{"formula": "AgCuNiF6", "sg": "P-31c", "xc": "r²SCAN+U", "entropy of lattice vibrations at 50 K [J/(mol K)]": 21.6, "entropy of lattice vibrations at 100 K [J/(mol K)]": 67.5, "entropy of lattice vibrations at 200 K [J/(mol K)]": 159.3, "entropy of lattice vibrations at 298 K [J/(mol K)]": 231.3, "entropy of lattice vibrations at 600 K [J/(mol K)]": 376.2, "entropy of lattice vibrations at 1000 K [J/(mol K)]": 487.8}
{"formula": "orthorhombic CuGeO3", "sg": "Pmma", "xc": "r²SCAN+rVV10", "entropy of lattice vibrations at 50 K [J/(mol K)]": 8.0, "entropy of lattice vibrations at 100 K [J/(mol K)]": 26.0, "entropy of lattice vibrations at 200 K [J/(mol K)]": 64.5, "entropy of lattice vibrations at 298 K [J/(mol K)]": 97.0, "entropy of lattice vibrations at 600 K [J/(mol K)]": 169.5, "entropy of lattice vibrations at 1000 K [J/(mol K)]": 229.5}